Within r2SCAN+rVV10, La2O3-doped ZrO2 glass (12.4 mol% La2O3) (remark: a learned potential made the glass; this method failed its lab check; its conductivities tend to be low) is found to have an Allen-Feldman thermal conductivity at 300 K of 0.935 W/(m·K) and a Dth at 300 K of 0.384 mm²/s. Within r2SCAN+rVV10, amorphous Hf50Al39Si11 oxide (remark: a learned potential made the glass; this method failed its lab check; its conductivities tend to be low) is found to have an Allen-Feldman thermal conductivity at 300 K of 0.817 W/(m·K) and a Dth at 300 K of 0.337 mm²/s.